First-principles data

Within GGA-PBEsol, orthorhombic Cd8SeTe7 (#25) is found to have a computed band gap of 0.5 eV.

Within MS1, tetragonal PbTe2 (#140) is found to have a computed band gap of 0.0 eV.

hexagonal RbAs4O6I (#191) was studied in HSE06, where its computed band gap equals 3.6 eV.

tetragonal Y4NpN5 (#87) was studied in HSE06, where its computed band gap equals 0.0 eV.